Computed values

Compound, Space group, Functional, Result
NbVIr2, P4/mmm, r2SCAN, mean Bader basin volume (Nb) 13.0 Å³; mean Bader basin volume (V) 8.7 Å³; mean Bader basin volume (Ir) 18.7 Å³
hexagonal Ba3ZrRu2O9, P6_3/mmc, r2SCAN, mean Bader basin volume (Ba) 21.9 Å³; mean Bader basin volume (Zr) 9.9 Å³; mean Bader basin volume (Ru) 10.3 Å³; mean Bader basin volume (O) 12.5 Å³
tetragonal Sr2YAu4Ga3, P-4m2, r2SCAN, mean Bader basin volume (Sr) 19.6 Å³; mean Bader basin volume (Y) 17.1 Å³; mean Bader basin volume (Au) 29.3 Å³; mean Bader basin volume (Ga) 19.1 Å³
tetragonal Cu2FeSiSe4, I-42m, r2SCAN, mean Bader basin volume (Cu) 14.9 Å³; mean Bader basin volume (Fe) 14.8 Å³; mean Bader basin volume (Si) 9.6 Å³; mean Bader basin volume (Se) 28.6 Å³
tetragonal V4CrNi, P4/mmm, r2SCAN, mean Bader basin volume (V) 11.8 Å³; mean Bader basin volume (Cr) 13.5 Å³; mean Bader basin volume (Ni) 14.8 Å³
orthorhombic Sr2Zn3Sn, Fmmm, r2SCAN, mean Bader basin volume (Sr) 20.6 Å³; mean Bader basin volume (Zn) 26.1 Å³; mean Bader basin volume (Sn) 39.0 Å³
Ba2CuZnO2Se2, P3m1, r2SCAN, mean Bader basin volume (Ba) 26.1 Å³; mean Bader basin volume (Cu) 14.9 Å³; mean Bader basin volume (Zn) 14.5 Å³; mean Bader basin volume (O) 16.9 Å³; mean Bader basin volume (Se) 32.7 Å³
orthorhombic barium cerate, Imma, r2SCAN, mean Bader basin volume (Ba) 24.4 Å³; mean Bader basin volume (Ce) 15.4 Å³; mean Bader basin volume (O) 15.3 Å³
Ca3Ag3Al8, Immm, r2SCAN, mean Bader basin volume (Ca) 14.2 Å³; mean Bader basin volume (Ag) 25.2 Å³; mean Bader basin volume (Al) 20.5 Å³
rhombohedral gadolinium orthogallate, R-3c, r2SCAN, mean Bader basin volume (Gd) 14.2 Å³; mean Bader basin volume (Ga) 6.6 Å³; mean Bader basin volume (O) 11.7 Å³
monoclinic Na2PbCeBr8, P2/m, r2SCAN+rVV10, mean Bader basin volume (Na) 9.7 Å³; mean Bader basin volume (Pb) 25.4 Å³; mean Bader basin volume (Ce) 18.9 Å³; mean Bader basin volume (Br) 41.3 Å³
hexagonal HfRuSi, P-62m, r2SCAN, mean Bader basin volume (Hf) 12.8 Å³; mean Bader basin volume (Ru) 18.3 Å³; mean Bader basin volume (Si) 15.4 Å³